Simulation summary

DFT-PBEsol run on LiAlO2 [P41212] finished: unit cell volume = 167.8 Å³, number of atoms in the cell = 16, volume per atom = 10.49 Å³
rev-vdW-DF2 run on SnSi3O6 [R-3] finished: cell volume V (hexagonal axes) = 790.9 Å³, number of formula units Z = 6
BLYP run on InN [F-43m] finished: cell volume (Z = 4) = 136.5 Å³, volume per atom = 17.07 Å³
DFT-r2SCAN run on La5AlSi2O13 [Pm] finished: volume of the conventional unit cell = 596.4 Å³, number of atoms in the cell = 42
CHGNet 0.3.0 (machine-learned potential) run on Li4RuCo3O8 [R-3m] finished: volume of the unit cell (hexagonal axes, Z = 3) = 413.4 Å³
rVV10 run on MoVS3Te [P3m1] finished: unit cell volume = 120.8 Å³, number of formula units Z = 1
DFT-HSE06 run on ZnAl2SnN4 [Cm] finished: volume of the conventional unit cell = 378.5 Å³, number of formula units Z = 4
r2SCAN+U run on Ag2Cu3F10 [P1] finished: cell volume (Z = 2) = 385.5 Å³, volume per atom = 12.85 Å³
optB88-vdW run on CsRbV2N4 [F-43m] finished: volume of the unit cell = 581.0 Å³, number of formula units Z = 4
r2SCAN+rVV10 run on KMgH2F [P4/mmm] finished: cell volume V (Z = 1) = 62.50 Å³
DFT-r2SCAN run on PdAl2F8 [C2/m] finished: unit cell volume = 284.9 Å³, number of formula units Z = 2, volume per atom = 12.95 Å³
r2SCAN+U+rVV10 run on MnVBr4 [P2/m] finished: volume of the conventional unit cell (Z = 1) = 157.3 Å³
rev-vdW-DF2 run on cubic GeTe [Fm-3m] finished: cell volume = 214.9 Å³, number of formula units Z = 4
DFT-r2SCAN run on Mg2IrSi [R3m] finished: unit cell volume (hexagonal axes, Z = 3) = 203.5 Å³
revTPSS run on LiAgB2Te4 [I-4] finished: cell volume V (16 atoms) = 374.7 Å³
PET-MAD-S 1.6 (machine-learned potential) run on Pd3Zn [Pm-3m] finished: cell volume (Z = 1) = 57.56 Å³, volume per atom = 14.39 Å³
GFN1-xTB (tight binding) run on Ge3Sn [P21/m] finished: conventional cell volume = 208.4 Å³, number of formula units Z = 2
DFT-PBE run on TeO2 [P21/c] finished: unit cell volume = 203.9 Å³, number of atoms in the cell = 12
EAM (force field) run on TiFePt2 [I4/mmm] finished: unit cell volume (Z = 2) = 114.9 Å³
DFT-PBEsol run on Mg8Hf3BiN2 [P-3m1] finished: unit cell volume (Z = 1) = 277.1 Å³
PET-MAD-S 1.6 (machine-learned potential) run on Si8GeC7 [Pm] finished: conventional cell volume = 189.4 Å³, number of formula units Z = 1, volume per atom = 11.84 Å³
DFT-PBE run on SbAs [C2/m] finished: volume of the conventional unit cell (8 atoms) = 215.4 Å³
PET-OMAD-S+D3(BJ) (machine-learned potential) run on tetragonal scheelite BiVO4 [I41/a] finished: volume of the conventional unit cell (Z = 4) = 295.7 Å³
PET-OMat-S+D3(BJ) (machine-learned potential) run on W3MoSe4Te4 [Pmm2] finished: conventional cell volume = 269.8 Å³, number of formula units Z = 1
DFT-PBEsol run on Tm2Ni4ZnIn [Pmm2] finished: unit cell volume (Z = 1) = 127.4 Å³
r2SCAN+D3(BJ) run on cubic NO2 finished: volume of the unit cell = 440.5 Å³, number of formula units Z = 12, volume per atom = 12.24 Å³
rev-vdW-DF2 run on SiSb4S7 [P-3m1] finished: volume of the unit cell (Z = 1) = 278.1 Å³
PET-OMAD-S (machine-learned potential) run on ZrPdPtGe2 [I-4m2] finished: unit-cell volume (Z = 2) = 166.6 Å³
HISS run on ScRhNiCd [F-43m] finished: volume of the conventional unit cell = 249.4 Å³, number of atoms in the cell = 16
SevenNet-l3i5 (machine-learned potential) run on Mg2In3GaO8 [R-3m] finished: volume of the conventional unit cell (hexagonal axes, 42 atoms) = 532.1 Å³, volume per atom = 12.67 Å³
SOGGA run on Ga5Al2P3Sb4 [R3m] finished: volume of the unit cell (hexagonal axes, Z = 3) = 1035 Å³, volume per atom = 24.65 Å³
DFT-r2SCAN run on CdZn5O6 [P31m] finished: unit-cell volume = 149.4 Å³, number of formula units Z = 1, volume per atom = 12.45 Å³